DFT results

At the DFT (r2SCAN) level, Ba3La4O9 [R3] shows a cell volume (hexagonal axes, Z = 3) of 948.0 Å³ and a volume per atom of 19.75 Å³.
At the PET-OMat-S (machine-learned potential) level, Bi2Ta2O7 [Fd-3m] shows a cell volume V of 1250 Å³ and a number of formula units Z of 8.
At the DFT (r2SCAN) level, V5Mn4Rh [P4/mmm] shows a conventional cell volume of 134.0 Å³ and a number of atoms in the cell of 10.
At the MACE-MPA-0 (machine-learned potential) level, Ba3SrTaNbO9 [P3m1] shows a cell volume (15 atoms) of 243.7 Å³.
At the hybrid DFT (HSE06) level, TiNbMoCu [F-43m] shows a cell volume V (16 atoms) of 247.2 Å³.
At the DFT (PBEsol) level, cubic BaZrO3 shows a unit cell volume (5 atoms) of 73.59 Å³.
At the DFT (r2SCAN) level, Sc6Sn2C [P-3m1] shows a cell volume V (9 atoms) of 186.8 Å³.
At the DFT (r2SCAN) level, BaPt2In [R-3m] shows a unit cell volume (hexagonal axes, Z = 3) of 310.9 Å³.
At the r2SCAN+rVV10 level, LiGa(BO3)(OH)·H2O [Cc] shows a cell volume (44 atoms) of 465.5 Å³.
At the DFT (r2SCAN) level, H8Mn3P2O12 [P21/c] (remark: not the ground state) shows a conventional cell volume (Z = 2) of 463.6 Å³.
At the DFT (r2SCAN) level, CuNi2In2 [P-3m1] shows a unit cell volume (Z = 1) of 79.06 Å³.
At the optB88-vdW level, SnTeS4 [P2/m] shows a conventional cell volume (Z = 1) of 146.1 Å³.